| formula | space group | case | method | result |
|---|---|---|---|---|
| SnSi3O6 | R3 | - | rev-vdW-DF2 | formation energy -1.85 eV/atom |
| BaCuGa | P2_13 | (201) slab | r2SCAN | γ_surf 0.76 J m-2 |
| Ti6P2O | C2/m | - | r2SCAN | mean Ti Bader volume 12.1 Å³; mean P Bader volume 20.6 Å³; mean O Bader volume 10.1 Å³ |
| ScZrGa6 | P4/mmm | - | r2SCAN | mean Sc Bader volume 11.2 Å³; mean Zr Bader volume 14.9 Å³; mean Ga Bader volume 18.3 Å³ |
| MgZn3Se4 | P-43m | - | r2SCAN | Zn–Se nearest-neighbor distance 2.46 angstrom; Mg–Se nearest-neighbor distance 2.55 angstrom |
| LaPo2 | P4/nmm | - | r2SCAN+rVV10 | formation energy -1.37 eV/atom |
| Ca2BiSb | R3m | - | r2SCAN | near-Fermi-level density of states (DOS, window half-width ≈ 0.2 eV) 0.099 states/eV per atom |
| MgIr4Ga3 | P4/mmm | - | r2SCAN | Drude plasma energy ħΩ_p 5.62 eV; root-mean-square Fermi velocity 11.1 ×10⁵ m/s; interconnect figure of merit ρλ 17.6 ×10⁻¹⁶ Ω m²; minimum plasma energy ħω_p 5.39 eV; max. plasma freq. 5.74 eV; ρλ product along the best axis 16.9 ×10⁻¹⁶ Ω m² |